First-principles data

We ran r²SCAN on the 99Ru Mössbauer spectrum of La4NiRu2 (Fdd2, #43) and found that its Ru Mössbauer shift δ (w.r.t. Ru metal) is 0.05 mm/s, its ruthenium nuclear quadrupole coupling e²Qq is -0.74 mm/s, its EFG tensor eigenvalue Vzz for Ru is -9.53 ×10²¹ V/m² and its ηQ(Ru) is 0.16.
When Cl6PdPu (C2/m, #12) is calculated with r²SCAN+rVV10 shifted to the HSE06 gap, the RI at 589 nm (along b) is 2.11, the index of refraction at 589 nm for light polarized 56° from the c-axis is 2.24 and the real part of the refractive index at 589 nm with the electric field 34° off the a axis is 4.37.
When BaMo6Se8 (R-3, #148) is calculated with r²SCAN, the ρ is 6.61 g/cm³, the energy relative to competing phases is 8 meV per atom, the energy of cohesion is 4.60 eV atom⁻¹ and the DOS at the Fermi level is 0.54 per eV per atom.
We ran r²SCAN on CScZr (P21/c, #14) and found that its interband ε2 at 0.5 eV is 38, its interband ε2 at 0.75 eV is 24, its interband ε2 at 1 eV is 26, its interband ε2 at 1.25 eV is 19, its interband ε2 at 1.5 eV is 17 and its interband ε2 at 2 eV is 9.1.
When Fe3Al (P4/mmm) is calculated with r²SCAN, the per-atom electron population of the occupied Fe(3d) states is 6.8, the EF-referenced center of mass of the occupied Fe 3d partial DOS is -2.59 eV, the per-atom electron population of the occupied Al(3p) states is 2.6 and the EF-referenced center of mass of the occupied Al 3p partial DOS is -3.93 eV.
We ran r²SCAN on Al4BaCaPd2 (Amm2, #38) and found that its interband ε2 at 0.5 eV is 61, its interband ε2 at 0.75 eV is 55, its interband ε2 at 1 eV is 31, its interband ε2 at 1.25 eV is 18, its interband ε2 at 1.5 eV is 14 and its interband ε2 at 2 eV is 9.3.
When Be2CuGaS4 (I-4, #82) is calculated with r²SCAN, the formation energy per atom is -0.95 eV atom⁻¹.
We ran r²SCAN on TiPt6Sb (P4/mmm) and found that its per-atom electron population of the occupied Sb(5p) states is 3.2 and its EF-referenced center of mass of the occupied Sb 5p partial DOS is -5.77 eV.
We ran SevenNet-0 (machine-learned potential) on AlGa2Y4 (R-3m, #166) and found that its bulk modulus B is 54 GPa.
We ran HSE06 on Cd3HgO4 (110) (Pmn21, #31) (d_slab = 9.6 Å) and found that its surface IP is 6.68 eV.
When AgIrO4 (P-1, #2) is calculated with r²SCAN, the elastic constant C11 is 115 GPa, the elastic constant C12 is 92.7 GPa, the elastic constant C13 is 69.8 GPa, the elastic constant C22 is 248 GPa, the elastic constant C23 is 83.3 GPa and the elastic constant C33 is 127 GPa.
When V4GaSiN2 (P-6m2) is calculated with r²SCAN, the mean Bader charge on vanadium atoms is 1.21 e, the mean Bader charge on gallium atoms is -0.63 e, the mean Bader charge on silicon atoms is -0.81 e and the mean Bader charge on nitrogen atoms is -1.70 e.
We ran r²SCAN+rVV10 on As2Ba4Sb (I-42d, #122) and found that its real part of the dielectric function at 633 nm is 11 and its imaginary part of the dielectric function at 633 nm is 1.4.
When SmP5O14 (P21/c) is calculated with HSE06 (remark: 4f levels left out), the calculated band gap Eg is 7.54 eV.
We ran r²SCAN+rVV10 on HfLa3S8Tl3 (R-3m, #166) and found that its effective hole mass parallel to the ab plane is 0.92 mₑ and its hole mass parallel to the c-axis is 0.30 mₑ.
We ran r²SCAN on Ag14BiIn (P4/mmm, #123) and found that its maximum ρλ over the transport axes is 16.0 ×10⁻¹⁶ Ω m².
When CaSn4 (Imma, #74) is calculated with r²SCAN, the σ_abs/V for a small spherical nanoparticle in water at λ = 400–700 nm is 9.8 μm²/μm³ and the σ_abs/V for a small spherical nanoparticle in water at λ = 700–1350 nm is 2.2 μm²/μm³.
When the point defect V_Mn^0 in Al8LuMn4 (I4/mmm, #139) (Mn-rich conditions) is calculated with r²SCAN, the formation energy before relaxation is 1.95 eV and the total magnetic moment change ΔM is 3.3 Bohr magnetons.
We ran r²SCAN+rVV10 on Ce3Rb3Se8Zr (R-3m, #166) and found that its energy separation to the next valence band of the same spin is 0.00 eV and its energy spacing ΔE between the α- and β-spin valence-band tops is 1.46 eV.
When K3MoO4 (P21/c, #14) (temperature: 300) is calculated with Boltzmann equation in the hybrid HSE06, the average phonon broadening relative to mode frequency at 300 K from the BTE with the HSE06 hybrid functional is 8.66 %.
We ran r²SCAN on the (101) surface of α-KHF2 (I4/mcm) (ending in half a plane of K over F) and found that its surface energy σ is 0.34 J/m².
We ran GGA-PBEsol on MgO (Fm-3m) (+1.6% uniaxial strain along [110]) and found that its calculated minimum direct band gap is 4.447 eV. When unstrained MgO (Fm-3m) is measured, the band gap is 7.6 eV.
We ran r²SCAN on Nd2O12W3 (C2/c, #15) and found that its G is 35.2 GPa, its elastic modulus is 90.6 GPa, its Poisson's coefficient ν is 0.29, its ρ is 6.91 g/cm³, its bulk modulus is 70.3 GPa and its universal anisotropy is 0.50. Experimentally, Nd2O12W3 (C2/c) has a density of 7030 kg/m³.
We ran r²SCAN+rVV10 on amorphous Ta58Bi25Zn9Al8 oxide (remark: a learned potential made the glass) and found that its minimum thermal conductivity at 300 K (Cahill-Pohl model) is 0.73 W m⁻¹ K⁻¹, its high-temperature limit of the Cahill-Pohl minimum thermal conductivity is 0.78 W m⁻¹ K⁻¹, its longitudinal acoustic velocity is 3.88 km/s and its shear wave velocity is 2.12 km/s.
When RuSc4Zn (P4/mmm, #123) is calculated with r²SCAN, the formation energy per atom is -0.36 eV atom⁻¹.
We ran r²SCAN with spin–orbit coupling on electrons as charge carriers in AlGaTe4Zn (I-4, #82) and found that its maximum power factor per unit relaxation time (PF/τ) for Seebeck magnitudes ≥ 100 μV/K at 300 K is 2.5 ×10¹⁰ W/(m K² s), its maximum power factor per unit relaxation time (PF/τ) for Seebeck magnitudes ≥ 100 μV/K at 600 K is 9.4 ×10¹⁰ W/(m K² s) and its maximum power factor per unit relaxation time (PF/τ) for Seebeck magnitudes ≥ 100 μV/K at 900 K is 28 ×10¹⁰ W/(m K² s).
We ran r²SCAN+rVV10 on dehydroxylated pyrophyllite (Al2O11Si4) (T = 300 K) and found that its cubic force at classical thermal amplitudes (% of harmonic) is 13.
When CoF6In (P-1, #2) is calculated with r²SCAN+U, the hole eff. mass (8° from c) is 2.6 mₑ, the hole mass 10° off [1−10] is 3.8 mₑ and the hole mass 8° off [11−1] is 7.3 mₑ.
We ran HSE06 on a random alloy of PtSe0.229S1.771 (P-3m1) and found that its calculated band gap Eg is 1.09 eV.
We ran GGA-PBEsol on AlAs2Ga3P2 (R3m, #160) ((11-20) biaxial strain, ε∥ = +3%, ε⊥ = 0) (remark: without LO-TO splitting) and found that its highest Γ-point phonon frequency is 397 1/cm.
When Mo6S4Se4Sr (P1, #1) is calculated with r²SCAN, the maximum ρλ over the transport axes is 365 ×10⁻¹⁶ Ω m².
When Cu2Ga3Sc3 (Cmcm, #63) is calculated with r²SCAN (remark: metallic, and in good metals electrons carry most of the heat), the Pugh's ratio B/G is 1.65, the vl is 5.61 km/s, the shear-wave speed cs is 3.25 km/s, the Debye-averaged speed of sound is 3.60 km/s, the θD is 415 K and the minimal lattice thermal conductivity (k_min) is 1.0 W m⁻¹ K⁻¹.